Computed values

CrPaSi2O8 (space group I-4m2)
functional: r2SCAN+U
hole mass (in the ab plane): 2.9 m_e
hole mass (along c): 5.0 m_e